First-principles data

* La2NiZrO6 (P21/c): PBE magnetic moment 0.00 μB/formula unit
* hexagonal niobium chromium aluminum carbide Nb16CrAl7C8 (P-6m2, No. 187): PBEsol magnetic moment 2.74 μB/formula unit
* cubic Cs2CoF6 (caesium hexafluorocobaltate(IV)) (Fm-3m, No. 225): LDA magnetic moment 4.71 μB/formula unit
* monoclinic Rh2Ga9 intermetallic (Pc, No. 7): r²SCAN magnetic moment 0.00 μB/formula unit
* BaAgH3 (Pm-3m): r²SCAN magnetic moment 0.00 μB/formula unit
* orthorhombic yttrium tantalum niobium oxide YTa2NbO6 (Ama2, No. 40): r²SCAN magnetic moment 0.00 μB/formula unit
* orthorhombic scandium manganese iridium germanide Sc3Mn2IrGe3 (Amm2, No. 38): PBEsol (remark: other calculations of this phase find no net moment) magnetic moment 4.31 μB/formula unit
* KAlTe2 (I-42d): r²SCAN magnetic moment 0.00 μB/formula unit
* orthorhombic cesium manganese oxide Cs2MnO3 (Cmcm, No. 63): r²SCAN+U (remark: the magnetic order is undecided) magnetic moment 3.0 μB/formula unit
* orthorhombic sodium arsenide NaAs (P2_12_12_1, No. 19): r²SCAN magnetic moment 0.00 μB/formula unit
* rhombohedral tantalum vanadium molybdenum selenide TaV2MoSe6 (R3, No. 146): PBEsol (remark: another spin order may be lower) magnetic moment 3.10 μB/formula unit
* trigonal sodium silver manganese oxide Na11Ag3Mn2O9 (P3, No. 143): r²SCAN (remark: another spin order may be lower) magnetic moment 9.98 μB/formula unit
* cubic tetranickel nitride: PBE magnetic moment 1.79 μB/formula unit
* ThCr2Si2-type GdIr2Si2: PBEsol magnetic moment 0.00 μB/formula unit
* monoclinic calcium chromium nitride Ca2Cr2N3 (C2/m, No. 12): r²SCAN magnetic moment 0.00 μB/formula unit
* UO2Br2 (R-3m): r²SCAN+rVV10 magnetic moment 0.00 μB/formula unit